First-principles data

Ag2 O4 Si1 Zn1 (space group Pc)
functional: r²SCAN
C_V,m at 50 K: 50.4 J/(mol K)
C_V,m at 100 K: 85.6 J/(mol K)
C_V,m at 200 K: 128.8 J/(mol K)
C_V,m at 298 K: 152.8 J/(mol K)
C_V,m at 600 K: 183.2 J/(mol K)
C_V,m at 1000 K: 192.8 J/(mol K)

Mn7 V6 (space group R-3m)
functional: r²SCAN
E_hull: 265 meV per atom
cohesive energy: 3.84 eV/atom
N(E_F): 0.76 per eV per atom
Sommerfeld parameter γ from the bare DOS at E_F: 23.3 mJ/(mol K²)
theoretical density: 6.87 g/cm^3

Au1 Se2 Te3 Y6 (space group C2/m)
functional: r²SCAN+rVV10
E_hull: 0.0 meV per atom
cohesive energy: 5.23 eV/atom
N(E_F): 0.30 per eV per atom
Sommerfeld parameter γ from the bare DOS at E_F: 8.6 mJ/(mol K²)
theoretical density: 6.53 g/cm^3
formation energy per atom including spin-orbit coupling: -1.667 eV/atom

V4 W3 (space group I4/mmm)
functional: PBEsol+DMFT
Sommerfeld parameter γ: 21.546 mJ/(mol K²)

Co8Al (space group I4/mmm), (001) surface, 7.0 Å film
functional: PBEsol+DMFT
Sommerfeld parameter γ: 253.89 mJ/(mol K²)

Br1 I2 Sb1 Yb3 (space group P4/mmm)
functional: r²SCAN+rVV10
E_hull: 29 meV per atom
cohesive energy: 3.61 eV/atom
N(E_F): 0.11 per eV per atom
Sommerfeld parameter γ from the bare DOS at E_F: 1.75 mJ/(mol K²)
theoretical density: 6.93 g/cm^3
formation energy per atom including spin-orbit coupling: -1.578 eV/atom

Mo1 S2 Se2 V1 (space group R3m), -0.8% biaxial strain in the (0001) plane
functional: PBEsol+DMFT
Sommerfeld parameter γ: 13.464 mJ/(mol K²)

FeCo4 (space group I4/m)
functional: PBEsol+DMFT
Sommerfeld parameter γ: 62.70 mJ/(mol K²)

La1 Ru1 Zn1 (space group P21/c)
functional: r²SCAN
E_hull: 65 meV per atom
cohesive energy: 4.18 eV/atom
N(E_F): 0.50 per eV per atom
Sommerfeld parameter γ from the bare DOS at E_F: 3.51 mJ/(mol K²)
theoretical density: 7.97 g/cm^3

Sn2 V1 (space group P6422)
functional: PBEsol+DMFT
Sommerfeld parameter γ: 18.123 mJ/(mol K²)

Hf3Pt2AuZn3 (space group P-62m)
functional: r²SCAN
E_hull: 0.0 meV per atom
cohesive energy: 5.02 eV/atom
N(E_F): 0.59 per eV per atom
Sommerfeld parameter γ from the bare DOS at E_F: 12.42 mJ/(mol K²)
theoretical density: 14.11 g/cm^3
formation energy per atom including spin-orbit coupling: -0.783 eV/atom

Al1 Ga1 Ni8 Sb2 Zr4 (space group C2/m)
functional: PBEsol+DMFT
Sommerfeld parameter γ: 27.92 mJ/(mol K²)